Calculated properties

When Zn2AuGaTe4 [I-42m] is calculated with r²SCAN+rVV10, the conventional cell volume is 460.6 Å³, the number of formula units Z is 2 and the volume per atom is 28.79 Å³.
We ran RPBE on NaFeO2 [Pna21] and found that its conventional cell volume (16 atoms) is 231.2 Å³.
When CaSO₂ [No. 41] is calculated with DFT (PBEsol), the conventional cell volume (Z = 4) is 222.3 Å³.
We ran r²SCAN+rVV10 on Mo₂STeSe₂ [No. 6] and found that its conventional cell volume is 129.5 Å³ and its number of formula units Z is 1.
When GdNaSe₂ [No. 166] is calculated with r2SCAN meta-GGA, the conventional cell volume (hexagonal axes, 12 atoms) is 313.6 Å³.
We ran r2SCAN meta-GGA on In₂AuBaSi [No. 107] and found that its conventional cell volume is 252.4 Å³ and its number of atoms in the cell is 10.
When AlB₃Sb₄ [No. 187] is calculated with MACE-MPA-0+D3(BJ) (machine-learned potential) (remark: doubtful: it relaxed to a cell whose proportions differ from the given one's by over 8%), the conventional cell volume is 167.4 Å³ and the number of atoms in the cell is 8.
We ran r²SCAN+rVV10 on calcium bromide (CaBr₂) [No. 166] and found that its conventional cell volume (hexagonal axes) is 289.8 Å³, its number of atoms in the cell is 9 and its volume per atom is 32.20 Å³.
When RuSi [Cmcm] is calculated with r2SCAN meta-GGA, the conventional cell volume is 117.6 Å³ and the number of formula units Z is 4.
When thulium disulfide (TmS₂) [No. 14] is calculated with r2SCAN meta-GGA, the conventional cell volume (12 atoms) is 232.3 Å³.
When NbTiBaKO₆ [No. 6] is calculated with r2SCAN meta-GGA, the conventional cell volume (20 atoms) is 260.2 Å³.
We ran DFT (PBEsol) on cubic magnesium silicide and found that its conventional cell volume (12 atoms) is 252.9 Å³.
When defect chalcopyrite cadmium indium selenide [No. 82] is calculated with DFT (PBEsol), the conventional cell volume (Z = 2) is 394.9 Å³.
We ran DFT (PBEsol) on RuGeSi [No. 129] and found that its conventional cell volume (Z = 2) is 90.01 Å³.
We ran r2SCAN meta-GGA on GaZr₃C [No. 63] and found that its conventional cell volume (Z = 4) is 356.4 Å³ and its volume per atom is 17.82 Å³.
We ran PET-OMat-S (machine-learned potential) on HfTiN [P3m1] and found that its conventional cell volume (3 atoms) is 42.26 Å³ and its volume per atom is 14.09 Å³.
We ran r2SCAN meta-GGA on Ta3Ru4Cu [Im-3m] and found that its conventional cell volume (16 atoms) is 238.7 Å³.
When Ti₂WS₆ [No. 162] is calculated with PET-OMat-S (machine-learned potential), the conventional cell volume (9 atoms) is 168.3 Å³.
We ran r2SCAN meta-GGA on orthorhombic Y2TiO5 [Pnma] and found that its conventional cell volume is 412.5 Å³, its number of atoms in the cell is 32 and its volume per atom is 12.89 Å³.
We ran DFT-LDA on Ni3Sn4 [C2/m] and found that its conventional cell volume is 238.1 Å³, its number of formula units Z is 2 and its volume per atom is 17.01 Å³.
We ran PET-MAD-S 1.6 (machine-learned potential) on Sn₂BaP₂ [No. 139] and found that its conventional cell volume is 289.8 Å³ and its number of atoms in the cell is 10.
We ran DFT (PBEsol) on In₃Zr [No. 139] and found that its conventional cell volume is 344.1 Å³ and its number of atoms in the cell is 16.
We ran GFN1-xTB (tight binding) on TaSi₃C₄ [No. 156] and found that its conventional cell volume is 95.42 Å³ and its number of formula units Z is 1.
When anatase TiO2 [I41/amd] is calculated with DFT (PBEsol), the conventional cell volume is 135.7 Å³ and the number of atoms in the cell is 12.